DFT results

With r2SCAN meta-GGA, we obtain for Mn2Sc6Sb [Immm, No. 71] a mean Bader charge on scandium atoms of 1.09 e, a mean Bader charge on manganese atoms of -2.16 e and a mean Bader charge on antimony atoms of -2.23 e.
With r²SCAN+rVV10, we obtain for UBa3Te7 [Imm2, No. 44] a mean Bader charge on barium atoms of 1.39 e, a mean Bader charge on uranium atoms of 1.79 e and a mean Bader charge on tellurium atoms of -0.85 e.
Calculations on AuNi4La2As3 [P-4m2, No. 115] with r2SCAN meta-GGA yield a mean Bader charge on lanthanum atoms of 1.59 e, a mean Bader charge on nickel atoms of -0.10 e, a mean Bader charge on gold atoms of -0.66 e and a mean Bader charge on arsenic atoms of -0.70 e.
Calculations on Zr7O8N4 [P-1, No. 2] with r2SCAN meta-GGA yield a mean Bader charge on zirconium atoms of 2.56 e, a mean Bader charge on oxygen atoms of -1.38 e and a mean Bader charge on nitrogen atoms of -1.73 e.
With r2SCAN meta-GGA, we obtain for Ga3AuLa [Cmcm, No. 63] a mean Bader charge on lanthanum atoms of 1.55 e, a mean Bader charge on gold atoms of -1.27 e and a mean Bader charge on gallium atoms of -0.09 e.
With r2SCAN meta-GGA, we obtain for Zn2PdMg [Pmmn, No. 59] a mean Bader charge on magnesium atoms of 1.59 e, a mean Bader charge on palladium atoms of -1.23 e and a mean Bader charge on zinc atoms of -0.18 e.
With r2SCAN meta-GGA, we obtain for Ag3Au6Zn [P21/m] a mean Bader charge on silver atoms of 0.22 e, a mean Bader charge on gold atoms of -0.22 e and a mean Bader charge on zinc atoms of 0.68 e.
With r2SCAN meta-GGA, we obtain for SnZn2AuSr [I4mm, No. 107] a mean Bader charge on strontium atoms of 1.42 e, a mean Bader charge on gold atoms of -1.14 e, a mean Bader charge on zinc atoms of 0.13 e and a mean Bader charge on tin atoms of -0.55 e.
Calculations on SnRhTa6 [Pm-3, No. 200] with r2SCAN meta-GGA yield a mean Bader charge on tantalum atoms of 0.44 e, a mean Bader charge on rhodium atoms of -1.67 e and a mean Bader charge on tin atoms of -0.96 e.
Calculations on Co6Fe [R-3m, No. 166] with r2SCAN meta-GGA yield a mean Bader charge on iron atoms of 0.26 e and a mean Bader charge on cobalt atoms of -0.04 e.
With r2SCAN meta-GGA, we obtain for PtCo2Hf6 [Immm, No. 71] a mean Bader charge on hafnium atoms of 1.12 e, a mean Bader charge on cobalt atoms of -2.03 e and a mean Bader charge on platinum atoms of -2.66 e.
With r²SCAN+rVV10, we obtain for TiCrTe4 [C2/m, No. 12] a mean Bader charge on chromium atoms of 0.96 e, a mean Bader charge on titanium atoms of 1.49 e and a mean Bader charge on tellurium atoms of -0.61 e.
With r2SCAN meta-GGA, we obtain for AuAg8F6 [P-3, No. 147] a mean Bader charge on silver atoms of 0.56 e, a mean Bader charge on gold atoms of -0.14 e and a mean Bader charge on fluorine atoms of -0.73 e.
Calculations on BeLi4I6 [Cc, No. 9] with r²SCAN+rVV10 yield a mean Bader charge on lithium atoms of 0.90 e, a mean Bader charge on beryllium atoms of 1.62 e and a mean Bader charge on iodine atoms of -0.87 e.
Calculations on AgGaAl2 [R-3m] with r2SCAN meta-GGA yield a mean Bader charge on silver atoms of -0.84 e, a mean Bader charge on gallium atoms of -0.84 e and a mean Bader charge on aluminum atoms of 0.84 e.
Calculations on WKCsF6 [P-31c, No. 163] with r²SCAN+U yield a mean Bader charge on cesium atoms of 0.95 e, a mean Bader charge on potassium atoms of 0.91 e, a mean Bader charge on tungsten atoms of 2.73 e and a mean Bader charge on fluorine atoms of -0.77 e.
Calculations on low-cristobalite AlPO4 [C222_1, No. 20] with r2SCAN meta-GGA yield a mean Bader charge on aluminum atoms of 2.60 e, a mean Bader charge on phosphorus atoms of 3.95 e and a mean Bader charge on oxygen atoms of -1.64 e.
With r2SCAN meta-GGA, we obtain for SnZnHf4N2 [P-6m2, No. 187] a mean Bader charge on hafnium atoms of 1.53 e, a mean Bader charge on zinc atoms of -1.14 e, a mean Bader charge on tin atoms of -0.98 e and a mean Bader charge on nitrogen atoms of -2.01 e.
Calculations on Ca2HfPt4Ge3 [P-4m2] with r2SCAN meta-GGA yield a mean Bader charge on calcium atoms of 1.44 e, a mean Bader charge on hafnium atoms of 1.69 e, a mean Bader charge on platinum atoms of -1.20 e and a mean Bader charge on germanium atoms of 0.08 e.
Calculations on Tl2AuMg3La3 [P-62m, No. 189] with r2SCAN meta-GGA yield a mean Bader charge on lanthanum atoms of 1.35 e, a mean Bader charge on magnesium atoms of 1.23 e, a mean Bader charge on gold atoms of -3.19 e and a mean Bader charge on thallium atoms of -2.27 e.
Calculations on PtSe2 [R-3m, No. 166] with r²SCAN+rVV10 yield a mean Bader charge on platinum atoms of 0.18 e and a mean Bader charge on selenium atoms of -0.09 e.
With r2SCAN meta-GGA, we obtain for Al5NiZr [P4/mmm, No. 123] a mean Bader charge on zirconium atoms of 0.92 e, a mean Bader charge on nickel atoms of -3.67 e and a mean Bader charge on aluminum atoms of 0.55 e.
With r2SCAN meta-GGA, we obtain for Ga7Cu3 [Im-3m, No. 229] a mean Bader charge on copper atoms of -0.42 e and a mean Bader charge on gallium atoms of 0.18 e.
Calculations on Tc2InBa3O9 [P6_3/mmc, No. 194] with r2SCAN meta-GGA yield a mean Bader charge on barium atoms of 1.61 e, a mean Bader charge on indium atoms of 2.01 e, a mean Bader charge on technetium atoms of 2.12 e and a mean Bader charge on oxygen atoms of -1.23 e.